Calculated properties

Zr₄FePt (P4/mcc) | r²SCAN | energy above hull 68 meV/atom | cohesive energy 5.92 eV/atom | states at Fermi level 1.27 per eV per atom | unenhanced Sommerfeld coefficient 17.88 mJ/(mol K²) | density 8.63 g/cm³ | formation energy with spin-orbit coupling -0.404 eV/atom
SrRhPtGa₂ (I4̄m2) | r²SCAN | energy above hull 32 meV/atom | cohesive energy 4.56 eV/atom | states at Fermi level 0.37 per eV per atom | unenhanced Sommerfeld coefficient 4.35 mJ/(mol K²) | density 9.00 g/cm³ | formation energy with spin-orbit coupling -0.824 eV/atom
La₃Co₄Sn₄ (I4̄3m) | r²SCAN | energy above hull 170 meV/atom | cohesive energy 4.35 eV/atom | states at Fermi level 0.43 per eV per atom | unenhanced Sommerfeld coefficient 11.1 mJ/(mol K²) | density 7.65 g/cm³ | formation energy with spin-orbit coupling -0.379 eV/atom
FeRhPdPt (I4̄m2) | r²SCAN | energy above hull 54 meV/atom | cohesive energy 5.13 eV/atom | states at Fermi level 0.53 per eV per atom | unenhanced Sommerfeld coefficient 5.00 mJ/(mol K²) | density 13.4 g/cm³ | formation energy with spin-orbit coupling -0.159 eV/atom
Pu₂BrCl₄ (R3̄m) | r²SCAN+U | energy above hull 51 meV/atom | states at Fermi level 1.18 per eV per atom | unenhanced Sommerfeld coefficient 19.46 mJ/(mol K²) | density 5.67 g/cm³ | states at Fermi level with spin-orbit coupling 1.10 per eV per atom
PtIrTe₆ (R3̄) | r²SCAN+rVV10 | energy above hull 85 meV/atom | cohesive energy 3.81 eV/atom | states at Fermi level 0.35 per eV per atom | unenhanced Sommerfeld coefficient 6.72 mJ/(mol K²) | density 9.48 g/cm³ | formation energy with spin-orbit coupling -0.211 eV/atom
Pd₁₄CuGa (Amm2) | r²SCAN | energy above hull 31 meV/atom | cohesive energy 4.13 eV/atom | states at Fermi level 1.09 per eV per atom | unenhanced Sommerfeld coefficient 41.3 mJ/(mol K²) | density 11.46 g/cm³
Y₆Si₂TeSe₃ (C2/m) | r²SCAN+rVV10 | energy above hull 35 meV/atom | cohesive energy 5.52 eV/atom | states at Fermi level 0.29 per eV per atom | unenhanced Sommerfeld coefficient 8.2 mJ/(mol K²) | density 5.24 g/cm³ | formation energy with spin-orbit coupling -1.659 eV/atom
Zr₅In₄ (P6₃/mcm) | r²SCAN | energy above hull 29 meV/atom | cohesive energy 4.61 eV/atom | states at Fermi level 0.78 per eV per atom | unenhanced Sommerfeld coefficient 16.47 mJ/(mol K²) | density 7.54 g/cm³
Ta₄FePt (P4/mcc) | r²SCAN | energy above hull 95 meV/atom | cohesive energy 7.27 eV/atom | states at Fermi level 0.82 per eV per atom | unenhanced Sommerfeld coefficient 11.58 mJ/(mol K²) | density 16.24 g/cm³ | formation energy with spin-orbit coupling -0.258 eV/atom
Yb₂O₂Te (P3̄m1) | r²SCAN | energy above hull 18 meV/atom | cohesive energy 5.24 eV/atom | states at Fermi level 1.81 per eV per atom | unenhanced Sommerfeld coefficient 21.35 mJ/(mol K²) | density 9.00 g/cm³ | formation energy with spin-orbit coupling -2.853 eV/atom
Y₅Ni₂Te₂ (Cmcm) | r²SCAN+rVV10 | energy above hull 0.0 meV/atom | cohesive energy 4.96 eV/atom | states at Fermi level 0.81 per eV per atom | unenhanced Sommerfeld coefficient 17.19 mJ/(mol K²) | density 6.11 g/cm³ | formation energy with spin-orbit coupling -0.892 eV/atom
BaSrSb (F-43m) | r²SCAN+rVV10 | energy above hull 98 meV/atom | cohesive energy 3.34 eV/atom | states at Fermi level 0.52 per eV per atom | unenhanced Sommerfeld coefficient 3.66 mJ/(mol K²) | density 4.49 g/cm³ | formation energy with spin-orbit coupling -1.023 eV/atom
Sc₃Ta₂NbC₆ (C2/m) | r²SCAN | energy above hull 1 meV/atom | cohesive energy 7.48 eV/atom | states at Fermi level 0.13 per eV per atom | unenhanced Sommerfeld coefficient 3.6 mJ/(mol K²) | density 7.81 g/cm³ | formation energy with spin-orbit coupling -0.800 eV/atom
VIrAl₂ (P4/mmm) | r²SCAN | energy above hull 119 meV/atom | cohesive energy 5.38 eV/atom | states at Fermi level 0.62 per eV per atom | unenhanced Sommerfeld coefficient 5.88 mJ/(mol K²) | density 8.72 g/cm³ | formation energy with spin-orbit coupling -0.621 eV/atom
Ba₂RhIrGe₂ (P4̄m2) | r²SCAN+rVV10 | energy above hull 0.0 meV/atom | cohesive energy 5.05 eV/atom | states at Fermi level 0.44 per eV per atom | unenhanced Sommerfeld coefficient 6.18 mJ/(mol K²) | density 7.01 g/cm³ | formation energy with spin-orbit coupling -0.700 eV/atom
Sc₅PS₄ (Immm) | r²SCAN | energy above hull 9 meV/atom | cohesive energy 5.59 eV/atom | states at Fermi level 0.47 per eV per atom | unenhanced Sommerfeld coefficient 11.0 mJ/(mol K²) | density 3.56 g/cm³
Nb3Al3N (Fd-3m) | r²SCAN | energy above hull 42 meV/atom | cohesive energy 5.70 eV/atom | states at Fermi level 0.45 per eV per atom | unenhanced Sommerfeld coefficient 7.35 mJ/(mol K²) | density 6.19 g/cm³
Y₅ScAg₄ (P4/mmm) | r²SCAN | energy above hull 24 meV/atom | cohesive energy 3.85 eV/atom | states at Fermi level 0.72 per eV per atom | unenhanced Sommerfeld coefficient 17.0 mJ/(mol K²) | density 6.10 g/cm³
TiCrAg (P4/nmm) | r²SCAN | energy above hull 46 meV/atom | cohesive energy 3.67 eV/atom | states at Fermi level 0.29 per eV per atom | unenhanced Sommerfeld coefficient 2.04 mJ/(mol K²) | density 7.32 g/cm³
AuIrTe₄ (P2/m) | r²SCAN+rVV10 | energy above hull 0.0 meV/atom | cohesive energy 3.81 eV/atom | states at Fermi level 0.14 per eV per atom | unenhanced Sommerfeld coefficient 2.04 mJ/(mol K²) | density 9.38 g/cm³ | formation energy with spin-orbit coupling -0.231 eV/atom
Ba₂Pt₄SnBi₃ (P4̄m2) | r²SCAN+rVV10 | energy above hull 34 meV/atom | cohesive energy 4.71 eV/atom | states at Fermi level 0.55 per eV per atom | unenhanced Sommerfeld coefficient 13.0 mJ/(mol K²) | density 11.72 g/cm³ | formation energy with spin-orbit coupling -0.632 eV/atom
Pt₂InGe (Pbcm) | r²SCAN | energy above hull 1 meV/atom | cohesive energy 4.99 eV/atom | states at Fermi level 0.34 per eV per atom | unenhanced Sommerfeld coefficient 3.20 mJ/(mol K²) | density 13.01 g/cm³ | formation energy with spin-orbit coupling -0.544 eV/atom
Sr₃Ga₉Al₂ (Immm) | r²SCAN | energy above hull 100 meV/atom | cohesive energy 3.10 eV/atom | states at Fermi level 0.35 per eV per atom | unenhanced Sommerfeld coefficient 11.5 mJ/(mol K²) | density 5.33 g/cm³